Computed values

With SCAN+rVV10, we obtain for orthorhombic TaNb3Mo4 in Pmmm, orthorhombic a unit cell volume of 131.6 Å³ and a number of formula units Z of 1. Calculations on CsCl-type CoSi in Pm-3m, cubic with DFT (r2SCAN) yield a unit cell volume (Z = 1) of 21.06 Å³. With DFT-PBEsol, we obtain for monoclinic Nb2ZrN3 in P2/m, monoclinic a volume of the conventional unit cell (Z = 2) of 130.7 Å³. Calculations on tetragonal Ga2AlNP2 in I-4m2, tetragonal with DFT-PBEsol yield a volume of the unit cell of 203.4 Å³, a number of formula units Z of 2 and a volume per atom of 16.95 Å³. Calculations on monoclinic TiGa2F8 in C2/m, monoclinic with PET-MAD-S 1.6 (machine-learned potential) yield a volume of the conventional unit cell (22 atoms) of 293.0 Å³. Calculations on orthorhombic HgTe in Pnma, orthorhombic with rVV10 yield a unit cell volume (Z = 4) of 275.4 Å³. Calculations on rhombohedral La4ZnAl2 in R-3m, rhombohedral with r²SCAN+SOC yield a conventional cell volume (hexagonal axes, Z = 3) of 639.9 Å³. With MACE-MPA-0 (machine-learned potential), we obtain for Pb4C3Sn in P-43m a unit cell volume (Z = 1) of 188.6 Å³. With optB88-vdW, we obtain for Nb2V2B3 in C2/m a unit cell volume (Z = 2) of 174.0 Å³. Calculations on CaCuZn in Imma with DFT (r2SCAN) yield a unit-cell volume of 219.9 Å³, a number of atoms in the cell of 12 and a volume per atom of 18.33 Å³. With LAK, we obtain for rhombohedral AsInS2 in R3m, rhombohedral a volume of the conventional unit cell (hexagonal axes, 12 atoms) of 305.0 Å³. Calculations on NiPO3 in R3m with CHGNet 0.3.0 (machine-learned potential) (remark: doubtful: it relaxed to a cell whose proportions differ from the given one's by over 8%) yield a volume of the conventional unit cell (hexagonal axes, 15 atoms) of 236.4 Å³.